Task: estimate the r²SCAN+rVV10 result for SbSe3Si in R-3.
Answer: bulk modulus 29 GPa

Q: What does r²SCAN with HSE06 band edges give for a N_O center in BaCaO2 in Pnma (Wyckoff site 4c, atomic coordinates 0.22, 0.25, 0.48)?
A: The transition level below conduction band (+3/+2) is 3.60 eV, the transition level above valence band (0/-1) is 2.14 eV and the transition level below conduction band (0/-1) is 2.13 eV.

Task: estimate the DFT-PBEsol result for AuCdTi2 in P2_1/m (m/n superlattice, m = 4, n = 4).
Answer: energy of formation -0.24 eV per atom

Q: What does DFT (r2SCAN) give for AsPd8Te2 in C2/m?
A: The colour CIELAB (L*) is 76, the colour CIELAB (a*) is 1, the colour CIELAB (b*) is 5 and the colour CIELAB (C*) is 5.

Q: What does DFT (r2SCAN) give for Hf4C3N in Pm-3m?
A: The resistivity at 300 K of a square wire 8 nm wide in r2SCAN is 26.8 μΩ cm.

Task: estimate the DFT-PBEsol result for AuCu4Sn in C2.
Answer: energy of formation -0.02 eV per atom

Task: estimate the DFT (r2SCAN) result for Ag6Ga8Zn in R-3.
Answer: width of hyperbolic range 0.00 eV and mean interband ε2 from 800 to 2500 nm 74

Q: What does hybrid DFT (HSE06) give for Cd3Cl3Sb in Pm?
A: The mean distance from Cl to its 2 nearest neighbours is 2.632 Å.